Computed values

compound & symmetry & functional & Seebeck coefficient S (undoped, DOS scattering, 300 K) [μV/K] & Seebeck coefficient S (undoped, DOS scattering, 600 K) [μV/K] & Seebeck coefficient S (undoped, DOS scattering, 900 K) [μV/K] \\
\hline
orthorhombic SrCaSn & Pnma, #62 & HSE06 + SOC & -808 & -443 & -291 \\